At the PBEsol level, calcite-type GaBO3 (R-3c) shows a unit-cell volume (hexagonal axes, Z = 6) of 258.0 Å³.
According to r2SCAN, Pb5STe4 (C2/m) has a unit-cell volume of 661.5 Å³, a number of formula units Z of 2 and a volume per atom of 33.08 Å³.
At the PET-OMat-S (machine-learned potential) level, hcp Sn shows a volume of the unit cell (2 atoms) of 55.68 Å³.
According to r2SCAN-L, tetragonal Ti4Rh3 (I4/mmm) has a cell volume V (14 atoms) of 212.0 Å³ and a volume per atom of 15.14 Å³.
According to r2SCAN+D4, ilmenite-type NiTiO3 has a cell volume V (hexagonal axes, Z = 6) of 297.9 Å³ and a volume per atom of 9.930 Å³.
At the BEEF-vdW level, hexagonal ScAuGe (P-6m2) shows a volume of the unit cell (Z = 2) of 115.6 Å³.
At the r2SCAN+rVV10 level, Ag3TaSe4 (P-43m) shows a unit-cell volume (Z = 1) of 232.8 Å³.
According to r2SCAN, monoclinic SrIrO4 (P21/c) has a unit cell volume (24 atoms) of 352.6 Å³.
At the r2SCAN+rVV10 level, ilmenite-type TlSbO3 (R-3) shows a volume of the unit cell (hexagonal axes) of 516.9 Å³ and a number of formula units Z of 6.
At the N12 level, tetragonal Ti2TaNb5 (P42/mmc) shows a cell volume V of 277.7 Å³ and a number of atoms in the cell of 16.
According to PBEsol, tetragonal CaPdGa2Sn (I4mm) has a volume of the unit cell of 207.6 Å³ and a number of formula units Z of 2.
According to PBEsol, trigonal K2Ta2Se3S (P3m1) has a unit cell volume of 170.9 Å³, a number of atoms in the cell of 8 and a volume per atom of 21.36 Å³.
According to r2SCAN+rVV10, rock-salt LaS (Fm-3m) has a unit-cell volume of 202.0 Å³ and a number of formula units Z of 4.
According to AM05, MoSi2-type Hf2Cu (I4/mmm) has a conventional cell volume (6 atoms) of 108.2 Å³.
According to r2SCAN, trigonal Fr3La(PO4)2 (P-3m1) has a unit cell volume (Z = 1) of 273.8 Å³.
According to PET-OMAD-S (machine-learned potential), cubic RuOs3Al4 (Im-3m) has a unit-cell volume of 213.5 Å³ and a number of formula units Z of 2.